{"formula": "orthorhombic In4NP3", "sg": "Amm2", "xc": "r²SCAN", "cell volume [Å³]": 367.4, "number of atoms in the cell": 16}
{"formula": "rhombohedral BiCd2O6Sc", "sg": "R3", "xc": "mBEEF", "cell volume (hexagonal axes) [Å³]": 397.1, "number of atoms in the cell": 30, "volume per atom [Å³]": 13.24}
{"formula": "monoclinic Cu4S3TeTi", "sg": "Cm", "xc": "HSE06", "cell volume [Å³]": 346.6, "number of formula units Z": 2}
{"formula": "trigonal HgS4Zn3", "sg": "P3m1", "xc": "PET-OMat-S (machine-learned potential)", "cell volume [Å³]": 174.1, "number of formula units Z": 1}
{"formula": "PtAuB2", "sg": "F222", "xc": "MACE-MPA-0 (machine-learned potential)", "cell volume (Z = 4) [Å³]": 226.2}
{"formula": "hexagonal IrLiP2", "sg": "P6_3/mmc", "xc": "HSEsol", "cell volume [Å³]": 107.3, "number of atoms in the cell": 8}
{"formula": "orthorhombic CdSe3Te2Zn4", "sg": "Imm2", "xc": "r²SCAN", "cell volume [Å³]": 523.3, "number of formula units Z": 2}
{"formula": "orthorhombic Cl3GeTl", "sg": "P2_12_12_1", "xc": "r²SCAN+rVV10", "cell volume [Å³]": 566.0, "number of atoms in the cell": 20}
{"formula": "hexagonal AsTa2", "sg": "P-62m", "xc": "r²SCAN", "cell volume (Z = 3) [Å³]": 150.2}
{"formula": "TiRu", "sg": "P4/mmm", "xc": "PET-OMat-S (machine-learned potential)", "cell volume (Z = 1) [Å³]": 29.24}
{"formula": "InSbSe3", "sg": "R3m", "xc": "LDA", "cell volume (hexagonal axes) [Å³]": 373.8, "number of atoms in the cell": 15}
{"formula": "orthorhombic GeSiTa", "sg": "F222", "xc": "MACE-MPA-0 (machine-learned potential)", "cell volume [Å³]": 368.4, "number of formula units Z": 8}